Simulation summary

At the PET-OMat-S (machine-learned potential) level, HfZrTiCN2 (Amm2) shows a unit cell volume (Z = 4) of 275.9 Å³.
At the r²SCAN level, In$_{9}$Pb$_{2}$Bi$_{9}$ (Pmm2, #25) shows a volume of the unit cell of 779.4 Å³, a number of atoms in the cell of 20 and a volume per atom of 38.97 Å³.
At the MACE-MPA-0 (machine-learned potential) level, Na3As-type Rb3As (P63/mmc) shows a unit cell volume of 350.3 Å³, a number of atoms in the cell of 8 and a volume per atom of 43.78 Å³.
According to r²SCAN, Mn5Co3 (P4/mmm) has a unit cell volume of 97.60 Å³ and a number of atoms in the cell of 8.
At the OFR2 level, Mg$_{2}$Cd$_{3}$Te$_{5}$ (I-4m2, #119) shows a volume of the conventional unit cell (20 atoms) of 672.7 Å³.
At the r²SCAN level, Cd$_{2}$STe (I-42d, #122) shows a unit-cell volume of 479.4 Å³ and a number of formula units Z of 4.
According to PET-MAD-S 1.6 (machine-learned potential), Cd$_{4}$S$_{2}$SeTe (I-4, #82) has a conventional cell volume of 455.2 Å³ and a number of atoms in the cell of 16.
According to MACE-MPA-0 (machine-learned potential), Mn$_{2}$Fe$_{4}$Al$_{5}$Sn (Imm2, #44) has a unit cell volume of 375.7 Å³ and a number of formula units Z of 2.
According to r²SCAN, RhNi$_{2}$Al$_{3}$ (P-3m1, #164) has a unit-cell volume of 74.05 Å³, a number of formula units Z of 1 and a volume per atom of 12.34 Å³.
At the Tersoff (force field) level, GeSi$_{9}$ (Cm, #8) shows a volume of the conventional unit cell (20 atoms) of 405.5 Å³ and a volume per atom of 20.27 Å³.
At the r²SCAN level, SmBe2Si2 (I4/mmm) shows a conventional cell volume of 152.1 Å³ and a number of formula units Z of 2.
According to r²SCAN, Hf$_{2}$ON$_{2}$ (P1, #1) has a cell volume (Z = 8) of 507.6 Å³.
According to PBE+U, K$_{4}$Ni$_{2}$O$_{5}$ (P2$_{1}$/c, #14) has a unit cell volume of 369.8 Å³ and a number of formula units Z of 2.
According to r2SCAN+U, Cs$_{3}$Zn$_{2}$CoF$_{9}$ (R-3m, #166) has a cell volume (hexagonal axes) of 743.9 Å³ and a number of formula units Z of 3.
At the r²SCAN level, Fe2ZnAl3 (P4/mmm) shows a volume of the conventional unit cell of 76.80 Å³, a number of atoms in the cell of 6 and a volume per atom of 12.80 Å³.
At the GGA-PBE level, FeB (Cmcm, #63) shows a unit-cell volume of 63.84 Å³, a number of formula units Z of 4 and a volume per atom of 7.980 Å³.